We ran RPA+ on r2SCAN's orbitals on interstitial Hf diffusion in SeZn (q=+4) (remark: In r2SCAN a form with the displaced host atom further from the guest, or the host further rearranged, lies up to 0.1 eV below the lowest compact form; this method missed its lab check) and found that its 3D migration barrier is 0.94 eV. When trigonal CdMg4Se5 (space group P3m1) is calculated with r2SCAN+rVV10 shifted to the HSE06 gap, the long-wavelength index of refraction is 2.15, the optical permittivity ε_opt is 4.64, the 589 nm refractive index is 2.26, the long-wavelength refractive-index anisotropy is 0.016, the refractive-index anisotropy at 589 nm is 0.010 and the threshold energy for direct absorption of 1 per micrometer is 2.64 eV. When tetragonal CuO2Zn (space group P4_2/mmc) is calculated with r2SCAN+U, the bulk modulus is 154 GPa. We ran DFT-r2SCAN on orthorhombic CaNi5P3 (space group Cmcm) and found that its Drude plasma energy ħΩ_p is 2.53 eV, its Fermi velocity vF (rms) is 2.69 ×10⁵ m/s, its ρλ is 22.5 ×10⁻¹⁶ Ω m², its ωp,min is 2.18 eV, its ħω_p (max) is 3.09 eV and its product of resistivity and electron mean free path along the most favourable axis is 16.6 ×10⁻¹⁶ Ω m². We ran DFT-r2SCAN on PdAu2Zn6 (space group Immm) and found that its lightness (L*) is 91, its CIELAB a* (+ red, − green) is -1, its CIELAB b* is 10 and its CIELAB chroma C* is 10. When trigonal Br9Cs3Sb2 (space group P-3m1) is calculated with DFT-HSE06, the calculated direct band gap is 2.59 eV and the mass density is 4.03 g/cc. Experimentally, it has a band gap of 2.36 eV (trigonal). We ran r2SCAN+rVV10 on amorphous Al44Ta39Hf17 oxide (remark: a learned potential made the glass; this method failed its lab check; its conductivities tend to be low) and found that its Allen–Feldman thermal conductivity κAF at T = 100 K is 0.351 W m-1 K-1, its Allen–Feldman thermal conductivity κAF at T = 150 K is 0.503 W m-1 K-1, its Allen–Feldman thermal conductivity κAF at T = 200 K is 0.621 W m-1 K-1, its Allen–Feldman thermal conductivity κAF at T = 250 K is 0.712 W m-1 K-1, its Allen–Feldman thermal conductivity κAF at T = 400 K is 0.869 W m-1 K-1 and its Allen–Feldman thermal conductivity κAF at T = 500 K is 0.922 W m-1 K-1. When cubic Ru2Se4Sn (space group Fd-3m) is calculated with r2SCAN+rVV10, the mass density is 6.84 g/cc, the E_hull (compound itself excluded from the hull) is 214 meV per atom, the cohesion energy is 4.24 eV/atom and the DOS at the Fermi level is 0.43 per eV per atom.